Simulation summary

At the r2SCAN+rVV10 level, cerium(111) on top of wurtzite-structured aluminum nitride (11−20) (remark: this method failed its lab check) shows a work of separation of 2.44 J m-2, an adhesion work (no more than twice the surface energy of the metal) of 2.44 J m-2 and a contact angle (CA) of 46 °.

At the r2SCAN+rVV10 level, a film of cubic gallium arsenide (110) on hexagonal silicon nitride (10-10) shows a work of separation of 1.64 J m-2, a minimum atom–atom distance between film and substrate of 1.89 Å and an interface dipole potential of -1.34 eV.

At the r2SCAN+rVV10 level, a film of tetragonal Sr4As2O(001) on cubic zinc selenide (110) shows a work of separation of 0.70 J m-2, a minimum atom–atom distance between film and substrate of 2.28 Å and an interface dipole potential of -1.24 eV.

At the r2SCAN+rVV10 level, a film of hexagonal InGaO3(11-20) on orthorhombic zinc orthostannate (001) [spinel (100)] shows a work of separation of 1.86 J m-2, a minimum atom–atom distance between film and substrate of 2.01 Å and an interface dipole potential of -0.33 eV.

According to r2SCAN+rVV10, a film of rutile-type ruthenium dioxide (110) on face-centered cubic palladium(100) has a work of separation of 2.05 J m-2, a minimum atom–atom distance between film and substrate of 1.93 Å and a contact potential difference V_CPD of 0.313 eV.

According to r2SCAN+rVV10, Pnma NaMgF3(010) on P63/mmc MoS2(0001) has a work of separation of 0.33 J m-2, a minimum atom–atom distance between film and substrate of 2.93 Å and an interface dipole potential of 0.02 eV.

According to r2SCAN+rVV10, Fm-3m Cu(100) on Immm Rb2PtS2(001) (remark: this method failed a lab check: work of separation) has a work of separation of 0.506 J m-2.

According to r2SCAN+rVV10, Fm-3m HfO2(110) on I-42d CuAlTe2(110) has a work of separation of 1.20 J m-2, a minimum atom–atom distance between film and substrate of 1.70 Å and an interface dipole potential of -2.31 eV.

According to r2SCAN+rVV10, P63/mmc Ti2AlN(0001) on Pnma YF3(010) (remark: this method failed a lab check: work of separation) has a work of separation of 0.97 J m-2.

At the r2SCAN+rVV10 level, I41/a SrMoO4(112) on Immm Rb2PtS2(001) shows a work of separation of 0.34 J m-2, a minimum atom–atom distance between film and substrate of 2.92 Å and an interface dipole potential of 1.78 eV.

According to r2SCAN+rVV10, a film of tetragonal Rb2HgO2(001) on body-centered cubic silver phosphate (100) has a work of separation of 0.585 J m-2, a minimum atom–atom distance between film and substrate of 2.17 Å and an interface dipole potential of -2.43 eV.

According to r2SCAN+rVV10, a film of α-Ta(110) on cubic magnesium sulfide (100), fit 2 (remark: this method failed a lab check: work of separation) has a work of separation of 1.43 J m-2.

At the r2SCAN+rVV10 level, a film of orthorhombic Cd2GeAs4(100) on cubic gallium phosphide (111)B shows a work of separation of 1.10 J m-2, a minimum atom–atom distance between film and substrate of 2.34 Å and an interface dipole potential of 0.53 eV.

According to r2SCAN+rVV10, a film of monoclinic tantalum ditelluride (20-1) on α-Al(111) has a work of separation of 0.59 J m-2, a minimum atom–atom distance between film and substrate of 2.93 Å and a contact potential difference V_CPD of 0.82 eV.

According to r2SCAN+rVV10, P-3m1 Mg3Sb2(10-11) on Imma Zn2SnO4(001) [spinel (100)] has a work of separation of 1.54 J m-2, a minimum atom–atom distance between film and substrate of 1.98 Å and an interface dipole potential of -0.168 eV.

At the r2SCAN+rVV10 level, a film of face-centered cubic gold(111) on rhombohedral antimony triiodide (0001) (remark: this method failed a lab check: work of separation) shows a work of separation of 0.438 J m-2.

According to r2SCAN+rVV10, R32 Ni3Se2(10-11) on R-3c Zr3O(0001) has a work of separation of 3.35 J m-2, a minimum atom–atom distance between film and substrate of 2.54 Å and a contact potential difference V_CPD of 0.25 eV.

At the r2SCAN+rVV10 level, Pmn21 Ag3AsS4(010) on I-42m Ag2BaGeS4(100) shows a work of separation of 0.448 J m-2, a minimum atom–atom distance between film and substrate of 2.68 Å and an interface dipole potential of -0.0397 eV.

According to r2SCAN+rVV10, P63/mmc Cr2AlC(0001) on P42/n Nb3Si(100) has a work of separation of 4.43 J m-2 and a minimum atom–atom distance between film and substrate of 2.31 Å.

According to r2SCAN+rVV10, I4/mcm Hf2Si(211) on P-6m2 InSe(0001) (remark: this method failed a lab check: work of separation) has a work of separation of 1.35 J m-2.

At the r2SCAN+rVV10 level, a film of orthorhombic Ru2Si(001) on tetragonal Th2N2Te(102) (remark: this method failed a lab check: work of separation) shows a work of separation of 1.68 J m-2.

At the r2SCAN+rVV10 level, a film of titanium disilicide (010) [Cmcm] on hexagonal holmium(10-10) shows a work of separation of 3.94 J m-2, a minimum atom–atom distance between film and substrate of 2.81 Å and a contact potential difference V_CPD of 1.76 eV.

At the r2SCAN+rVV10 level, P42/ncm AuI(001) on F-43m InP(110), fit 2 shows a work of separation of 0.201 J m-2, a minimum atom–atom distance between film and substrate of 3.43 Å and an interface dipole potential of -0.203 eV.

At the r2SCAN+rVV10 level, a film of cubic Laves phase MgCu2(110) on orthorhombic Nb2B3(010) shows a work of separation of 4.00 J m-2, a minimum atom–atom distance between film and substrate of 2.26 Å and a contact potential difference V_CPD of -0.02 eV.